First-principles data

Sb2Po2Se [R-3m] by r²SCAN+rVV10 → quasi-static Q_LSPR (−ε1/ε2) at 633 nm 0.02, solar energy absorption of an opaque layer 33 %, luminous transmittance of a 10 nm thick film 7 %, energy width ΔE of the hyperbolic window 0.00 eV, ⟨ε2^inter⟩ (800–2500 nm) 32
CaScIn [Pnma] by r2SCAN meta-GGA → quasi-static Q_LSPR (−ε1/ε2) at 633 nm 0.17, solar energy absorption of an opaque layer 43 %, luminous transmittance of a 10 nm thick film 29 %, energy width ΔE of the hyperbolic window 0.00 eV, ⟨ε2^inter⟩ (800–2500 nm) 33